When hexagonal Ti2Si [P-62m] is calculated with r²SCAN, the conventional cell volume is 141.0 Å³ and the number of atoms in the cell is 9.

We ran PET-OMAD-S (machine-learned potential) on tetragonal Ga4N2PAs [I-42m] and found that its unit cell volume is 253.8 Å³ and its number of formula units Z is 2.

We ran LDA on Ca3SiO [Pm-3m] and found that its unit cell volume (Z = 1) is 97.72 Å³ and its volume per atom is 19.54 Å³.

When rhombohedral CuGe64 [R-3m] is calculated with r²SCAN, the volume of the unit cell (hexagonal axes) is 4436 Å³ and the number of formula units Z is 3.